Calculated properties

Formula  Space group  System  Functional  Remark  Result
Mg4NiO5  R-3m  temperature: 300  r²SCAN+U  -  four-phonon contribution to the total scattering rate of heat-carrying phonons at room temperature (BTE, r2SCAN+U) 8.2 %; r2SCAN+U BTE phonon MFP at 50% thermal conductivity accumulation at room temperature 18.0 nm
Ba3MgTe2S3  P63/m  temperature: 600, bands: hse06, carriers: electrons, doping: 19  strained cells' stresses (r²SCAN+rVV10)  -  longitudinal elastic modulus (AMSET input) 52 GPa
Li3Y3PuSe8  R-3m  -  r²SCAN+rVV10  -  shortest Pu–Se distance 2.82 Å; shortest Li–Se distance 2.83 Å; shortest Y–Se distance 2.85 Å
MgCdTe2  Cm  Sb at the Cd position (site 1 of 2), 1 in 12  MACE-MPA-0 (machine-learned potential)  -  ΔE_sub 2.1 eV
Heusler UAu2In  -  (100) slab, outermost layer 2 Au, subsurface UIn  r2SCAN meta-GGA  -  electron work function 4.6 eV
Cu2ZnGeSe4(101) (I-42m) with a C(0001) (P63/mmc) overlayer  -  -  r²SCAN+rVV10  this method failed a lab check: work of separation  work per unit area to separate the interface into two free surfaces 0.230 J/m^2
BeGeN2  Pna21  Li at the Be position, in equilibrium with the phases into which the crystal would decompose  r²SCAN with HSE06 band edges  further charges may be stable  ΔEf(q = 0) with the Fermi energy at the VBM 2.71 eV; ΔEf(q = -1) with the Fermi energy at the VBM 3.46 eV
RbCdAs  P4/nmm  -  r2SCAN meta-GGA  -  calculated density 5.101 g/cc; average nearest-neighbor distance 3.053 Å; lattice constant a 4.638 Å; c lattice constant 8.256 Å; average of the 9 shortest interatomic distances from the Rb site 3.629 Å
Ca5N2S2  C2/m  -  r2SCAN meta-GGA  -  bulk-to-shear modulus ratio 1.87; longitudinal elastic wave velocity (vl) 6.55 km/s; transverse sound velocity 3.66 km/s; mean sound speed 4.07 km/s; TD 442 K; minimum lattice thermal conductivity 1.0 W/m-K
CaLaIn2  P4/mmm  -  r2SCAN meta-GGA  -  imaginary part of the dielectric constant due to interband transitions at 3 eV 8.3; imaginary part of the dielectric constant due to interband transitions at 5 eV 4.6
Sr2Co2O5  Cc  -  r2SCAN meta-GGA  -  formation energy -2.1 eV/atom
Pr2Ni2In  P4/mbm  -  r2SCAN meta-GGA  -  per-atom electron population of the occupied In(5p) states 2.2; In 5p-band center vs. EF (occupied states) -1.98 eV
amorphous Ge30As39Se31 (at.%)  -  -  r²SCAN+rVV10  a learned potential made the glass  harmonic cV at 100 K 0.220 J g⁻¹ K⁻¹; harmonic cV at 150 K 0.268 J g⁻¹ K⁻¹; harmonic cV at 200 K 0.292 J g⁻¹ K⁻¹; harmonic cV at 250 K 0.305 J g⁻¹ K⁻¹; harmonic cV at room temperature 0.312 J g⁻¹ K⁻¹; harmonic cV at 400 K 0.320 J g⁻¹ K⁻¹
ZrO2  Pca21  Mo at the Zr position  r²SCAN with HSE06 band edges  -  ZPL position for electron capture by a center of charge +1 2.76 eV; dFC (electron capture, initial charge state +1) 0.87 eV; mean phonon energy of the q → q − 1 electron-capture transition with q = +1 76 meV; Huang–Rhys factor (lower bound) for electron capture in the +1 charge state 11.5; classical ΔEb for nonradiative electron capture at charge +1 1.02 eV; peak photon energy emitted if electron capture by the +1 charge state is radiative 1.89 eV
Sc6Co5Ru  Immm  -  r2SCAN meta-GGA  -  ρλ along the worst axis 46.5 ×10⁻¹⁶ Ω m²
Ti2PdAs2  P63/mmc  -  r2SCAN meta-GGA  -  CIE L* 76; CIELAB red-green coordinate a* -3; color parameter b* 7; chroma C* 8